ZnAuIrHf [I-4m2, tetragonal] by DFT (r2SCAN) -> energy above the convex hull 100 meV per atom, cohesive energy (E_coh) 5.16 eV per atom, Fermi-level density of states 0.14 per eV per atom, band value of the electronic specific heat coefficient 1.32 mJ/(mol K²), density 16.28 g/cm3, spin-orbit-corrected formation energy per atom -0.582 eV per atom
RuCeSi [P4/nmm, tetragonal] by DFT (r2SCAN) -> energy above the convex hull 9 meV per atom, cohesive energy (E_coh) 5.81 eV per atom, Fermi-level density of states 1.00 per eV per atom, band value of the electronic specific heat coefficient 7.08 mJ/(mol K²), density 7.31 g/cm3 [experiment: Sommerfeld coefficient = 219.9 mJ/(mol K²)]
Bi₂Ga₂In₇ [C2/m, monoclinic] by DFT (r2SCAN) -> energy above the convex hull 113 meV per atom, cohesive energy (E_coh) 2.38 eV per atom, Fermi-level density of states 0.42 per eV per atom, band value of the electronic specific heat coefficient 10.9 mJ/(mol K²), density 7.78 g/cm3, spin-orbit-corrected formation energy per atom 0.083 eV per atom
PuBr₅Cl [Cm, monoclinic] by r2SCAN+rVV10 -> energy above the convex hull 130 meV per atom, cohesive energy (E_coh) 2.88 eV per atom, Fermi-level density of states 0.22 per eV per atom, band value of the electronic specific heat coefficient 3.57 mJ/(mol K²), density 4.76 g/cm3, spin-orbit-corrected formation energy per atom -1.128 eV per atom
AlIn₂Pt₂RhZr₃ [Amm2, orthorhombic] by DFT (r2SCAN) -> energy above the convex hull 2 meV per atom, cohesive energy (E_coh) 5.64 eV per atom, Fermi-level density of states 0.38 per eV per atom, band value of the electronic specific heat coefficient 8.10 mJ/(mol K²), density 10.06 g/cm3, spin-orbit-corrected formation energy per atom -0.950 eV per atom
HgCsTe₂ [Cccm, orthorhombic] by r2SCAN+rVV10 -> energy above the convex hull 110 meV per atom, cohesive energy (E_coh) 2.19 eV per atom, Fermi-level density of states 0.28 per eV per atom, band value of the electronic specific heat coefficient 2.64 mJ/(mol K²), density 5.90 g/cm3, spin-orbit-corrected formation energy per atom -0.572 eV per atom
Au₄Ag₇Sb [C2/m, monoclinic] by DFT (r2SCAN) -> energy above the convex hull 36 meV per atom, cohesive energy (E_coh) 3.06 eV per atom, Fermi-level density of states 0.26 per eV per atom, band value of the electronic specific heat coefficient 7.2 mJ/(mol K²), density 12.78 g/cm3, spin-orbit-corrected formation energy per atom -0.025 eV per atom
CrMoY₂Si₂C [Cm, monoclinic] by DFT (r2SCAN) -> energy above the convex hull 23 meV per atom, cohesive energy (E_coh) 5.51 eV per atom, Fermi-level density of states 0.32 per eV per atom, band value of the electronic specific heat coefficient 5.25 mJ/(mol K²), density 5.54 g/cm3
Zn₂AuPt₃ [P4/mmm, tetragonal] by DFT (r2SCAN) -> energy above the convex hull 21 meV per atom, cohesive energy (E_coh) 4.32 eV per atom, Fermi-level density of states 0.30 per eV per atom, band value of the electronic specific heat coefficient 4.26 mJ/(mol K²), density 16.97 g/cm3, spin-orbit-corrected formation energy per atom -0.390 eV per atom
ordered Hf₀.₂Zr₀.₈Co [P4/mmm, tetragonal] by DFT (r2SCAN) -> energy above the convex hull 1 meV per atom, cohesive energy (E_coh) 5.61 eV per atom, Fermi-level density of states 0.50 per eV per atom, band value of the electronic specific heat coefficient 2.38 mJ/(mol K²), density 8.49 g/cm3, spin-orbit-corrected formation energy per atom -0.339 eV per atom
In₃IrSr [Imma, orthorhombic] by DFT (r2SCAN) -> energy above the convex hull 139 meV per atom, cohesive energy (E_coh) 3.58 eV per atom, Fermi-level density of states 0.31 per eV per atom, band value of the electronic specific heat coefficient 3.70 mJ/(mol K²), density 7.58 g/cm3, spin-orbit-corrected formation energy per atom -0.357 eV per atom
Sn₃Pt₄MnSr₂ [P-4m2, tetragonal] by DFT (r2SCAN) -> energy above the convex hull 43 meV per atom, cohesive energy (E_coh) 4.75 eV per atom, Fermi-level density of states 0.43 per eV per atom, band value of the electronic specific heat coefficient 10.2 mJ/(mol K²), density 10.04 g/cm3, spin-orbit-corrected formation energy per atom -0.789 eV per atom
InAgLa [Imm2, orthorhombic] by DFT (r2SCAN) -> energy above the convex hull 0.0 meV per atom, cohesive energy (E_coh) 3.61 eV per atom, Fermi-level density of states 0.48 per eV per atom, band value of the electronic specific heat coefficient 3.39 mJ/(mol K²), density 7.57 g/cm3
Ho5Sb3 [P63/mcm] by r2SCAN+rVV10 -> energy above the convex hull 0.0 meV per atom, Fermi-level density of states 0.67 per eV per atom, band value of the electronic specific heat coefficient 12.56 mJ/(mol K²), density 9.35 g/cm3, total magnetization excluding 4f moments 0.81 μB per formula unit, spin-orbit-corrected formation energy per atom -1.091 eV per atom
Al₃Mg₉Ca [C2/m, monoclinic] by DFT (r2SCAN) -> energy above the convex hull 35 meV per atom, cohesive energy (E_coh) 2.23 eV per atom, Fermi-level density of states 0.40 per eV per atom, band value of the electronic specific heat coefficient 12.2 mJ/(mol K²), density 1.96 g/cm3
AlPdTm [Pnma, orthorhombic] by DFT (r2SCAN) -> energy above the convex hull 0.0 meV per atom, Fermi-level density of states 0.39 per eV per atom, band value of the electronic specific heat coefficient 2.76 mJ/(mol K²), density 8.78 g/cm3
AgY [Cmcm, orthorhombic] by DFT (r2SCAN) -> energy above the convex hull 25 meV per atom, cohesive energy (E_coh) 3.79 eV per atom, Fermi-level density of states 0.88 per eV per atom, band value of the electronic specific heat coefficient 4.16 mJ/(mol K²), density 6.63 g/cm3
Ga₈ZnSc₂ [P4/mmm, tetragonal] by DFT (r2SCAN) -> energy above the convex hull 65 meV per atom, cohesive energy (E_coh) 3.24 eV per atom, Fermi-level density of states 0.36 per eV per atom, band value of the electronic specific heat coefficient 9.2 mJ/(mol K²), density 6.21 g/cm3
C15 Co₂Ti by DFT (r2SCAN) -> energy above the convex hull 48 meV per atom, cohesive energy (E_coh) 4.94 eV per atom, Fermi-level density of states 0.72 per eV per atom, band value of the electronic specific heat coefficient 5.07 mJ/(mol K²), density 7.36 g/cm3
Cs3CdBr6 [Cmc21] by r2SCAN+rVV10 -> energy above the convex hull 95 meV per atom, cohesive energy (E_coh) 2.75 eV per atom, Fermi-level density of states 0.05 per eV per atom, band value of the electronic specific heat coefficient 1.1 mJ/(mol K²), density 3.77 g/cm3
Ga₃Nb₂Hf₃ [P6₃/mcm, hexagonal] by DFT (r2SCAN) -> energy above the convex hull 0.0 meV per atom, cohesive energy (E_coh) 5.59 eV per atom, Fermi-level density of states 0.36 per eV per atom, band value of the electronic specific heat coefficient 6.80 mJ/(mol K²), density 10.52 g/cm3, spin-orbit-corrected formation energy per atom -0.537 eV per atom
SnAl₂Ir₂RhY₃ [Amm2, orthorhombic] by DFT (r2SCAN) -> energy above the convex hull 76 meV per atom, cohesive energy (E_coh) 5.65 eV per atom, Fermi-level density of states 0.57 per eV per atom, band value of the electronic specific heat coefficient 12.06 mJ/(mol K²), density 8.66 g/cm3, spin-orbit-corrected formation energy per atom -0.921 eV per atom
PdCuAg [C2/m] by DFT (r2SCAN) -> energy above the convex hull 63 meV per atom, cohesive energy (E_coh) 3.66 eV per atom, Fermi-level density of states 0.29 per eV per atom, band value of the electronic specific heat coefficient 2.07 mJ/(mol K²), density 10.55 g/cm3
ReTlOBr₄ [C2/m, monoclinic] by r2SCAN+rVV10 -> energy above the convex hull 11 meV per atom, cohesive energy (E_coh) 3.59 eV per atom, Fermi-level density of states 0.07 per eV per atom, band value of the electronic specific heat coefficient 1.19 mJ/(mol K²), density 6.69 g/cm3, spin-orbit-corrected formation energy per atom -0.825 eV per atom